Simulation summary

NiAs-type BiNi; PBEsol; cell volume 75.45 Å³; number of atoms in the cell 4; volume per atom 18.86 Å³
pyrochlore La2Hf2O7 (space group Fd-3m, cubic); AM05; cell volume (Z = 8) 1231 Å³
InCuSb (space group F-43m, cubic); rSCAN; cell volume (12 atoms) 266.7 Å³
Ba5Hf4S13 (space group I4/mmm, tetragonal); HSEsol; cell volume 1100 Å³; number of formula units Z 2
HgSbP (space group R3m, rhombohedral); OFR2 (remark: doubtful: it relaxed to a cell whose proportions differ from the given one's by over 8%); cell volume (hexagonal axes, Z = 3) 251.6 Å³
ordered ZnSn0.5Ge0.5P2 (space group Pm, monoclinic); PBEsol; cell volume 168.3 Å³; number of atoms in the cell 8; volume per atom 21.04 Å³
PdIrAl4 (space group P4/mmm, tetragonal); PET-OMat-S (machine-learned potential); cell volume 105.1 Å³; number of atoms in the cell 6; volume per atom 17.52 Å³
GaAl4P4As (space group Cm, monoclinic); PBE; cell volume 427.5 Å³; number of formula units Z 2
Lu3O4Br (space group P4/mmm, tetragonal); PBE; cell volume (Z = 1) 134.4 Å³
YbSiF7 (space group P21, monoclinic); r2SCAN; cell volume 217.4 Å³; number of formula units Z 2
Ca4N4ClF (space group C2, monoclinic); SevenNet-l3i5 (machine-learned potential); cell volume 334.1 Å³; number of atoms in the cell 20
RaPaO2N (space group P4/mbm, tetragonal); r2SCAN; cell volume 176.7 Å³; number of formula units Z 2
BaMg2S3 (space group P-3m1, trigonal); optB88-vdW; cell volume (6 atoms) 135.3 Å³; volume per atom 22.55 Å³
InGaTe3 (space group P21/c); HSE06; cell volume (20 atoms) 699.3 Å³
CaLa2Co2 (space group P2/m, monoclinic); OFR2; cell volume (5 atoms) 129.6 Å³
Cs2Li4Mo3O12 (space group P1, triclinic); r2SCAN; cell volume 396.3 Å³; number of formula units Z 1
ordered ZnZr0.5Ti0.5N2 (space group Pmc21, orthorhombic); r2SCAN; cell volume 203.0 Å³; number of atoms in the cell 16
SrSnO3 (space group R-3); PBEsol; cell volume (hexagonal axes) 438.6 Å³; number of formula units Z 6; volume per atom 14.62 Å³
BiGeAsO6 (space group R3); HSE06; cell volume (hexagonal axes) 344.0 Å³; number of formula units Z 3
Ca2CN2H2 (space group P-3m1, trigonal); rev-vdW-DF2; cell volume 96.99 Å³; number of formula units Z 1; volume per atom 13.86 Å³
ordered FeTe0.5Se0.5S (space group Pm, monoclinic); PBEsol; cell volume 95.39 Å³; number of atoms in the cell 6
KScTe2 (space group R3m, rhombohedral); LDA; cell volume (hexagonal axes) 364.1 Å³; number of formula units Z 3; volume per atom 30.34 Å³
MnSnF6 (space group R-3); r2SCAN+U; cell volume (hexagonal axes) 347.0 Å³; number of atoms in the cell 24; volume per atom 14.46 Å³
GdRhAsO (space group P4/nmm, tetragonal); r2SCAN; cell volume (Z = 2) 133.2 Å³
HgScSBr (space group Pmmn, orthorhombic); r2SCAN+D4; cell volume (Z = 2) 226.6 Å³; volume per atom 28.33 Å³
KLi2AsS4 (space group I-42m, tetragonal); r2SCAN; cell volume 358.7 Å³; number of atoms in the cell 16
monoclinic CuF2 (space group P21/c); PBE; cell volume (6 atoms) 71.03 Å³
ScCoRhGa4 (space group P4/mmm); r2SCAN; cell volume 105.4 Å³; number of atoms in the cell 7; volume per atom 15.06 Å³
CsLa3Eu2 (space group P-3m1, trigonal); r2SCAN+rVV10; cell volume (Z = 1) 260.2 Å³
Ta2Si4CGe5 (space group P3m1, trigonal); PBE; cell volume 208.5 Å³; number of atoms in the cell 12
In2Zr7N8 (space group P-6m2, hexagonal); r2SCAN; cell volume 234.4 Å³; number of formula units Z 1
ordered Na0.5Li0.5MgN (space group P21/m, monoclinic); r2SCAN; cell volume (12 atoms) 153.2 Å³